Simulation summary

[r2SCAN] CsHP₂O₆ (space group #2): Cs-site V_zz = -8.37 ×10²¹ V/m², EFG asymmetry (Cs) = 0.38, absolute value of the nuclear quadrupole coupling constant of cesium = 0.694 MHz, Cs NQR frequency ν_NQR (highest line) = 0.147 MHz, H-site V_zz = 1.64 ×10²¹ V/m², EFG asymmetry (H) = 0.15
[r2SCAN] La4YC10 (space group Fmmm): Y-site V_zz = 8.39 ×10²¹ V/m², EFG asymmetry (Y) = 0.89
[r2SCAN+U] Mn₃(BO₃)₂ (space group #58): B-site V_zz = 2.80 ×10²¹ V/m², EFG asymmetry (B) = 0.04, absolute value of the nuclear quadrupole coupling constant of boron = 2.75 MHz, B NQR frequency ν_NQR (highest line) = 1.37 MHz
[r2SCAN] LaAgAuGe₂ (space group #119): Ge-site V_zz = 5.66 ×10²¹ V/m², EFG asymmetry (Ge) = 0.77, absolute value of the nuclear quadrupole coupling constant of germanium = 26.8 MHz, Ge NQR frequency ν_NQR (highest line) = 4.25 MHz
[r2SCAN+rVV10] K₂La₂USe₆ (space group #12): K-site V_zz = -0.96 ×10²¹ V/m², EFG asymmetry (K) = 0.10, absolute value of the nuclear quadrupole coupling constant of potassium = 1.41 MHz, K NQR frequency ν_NQR (highest line) = 0.704 MHz, La-site V_zz = 5.67 ×10²¹ V/m², EFG asymmetry (La) = 0.05
[r2SCAN] Pr₃NiGa₁₀ (space group #47): Ni-site V_zz = -2.16 ×10²¹ V/m², EFG asymmetry (Ni) = 0.33, absolute value of the nuclear quadrupole coupling constant of nickel = 8.46 MHz, Ni NQR frequency ν_NQR (highest line) = 4.31 MHz
[r2SCAN] La₆Pt₃Ge (space group #11): Ge-site V_zz = 0.75 ×10²¹ V/m², EFG asymmetry (Ge) = 0.77, absolute value of the nuclear quadrupole coupling constant of germanium = 3.54 MHz, Ge NQR frequency ν_NQR (highest line) = 0.560 MHz
[r2SCAN] RbK₃(TeO₃)₂ (space group #150): Rb-site V_zz = -5.36 ×10²¹ V/m², EFG asymmetry (Rb) = 0.00, absolute value of the nuclear quadrupole coupling constant of rubidium = 17.3 MHz, Rb NQR frequency ν_NQR (highest line) = 8.65 MHz, Te-site V_zz = -38.4 ×10²¹ V/m², EFG asymmetry (Te) = 0.00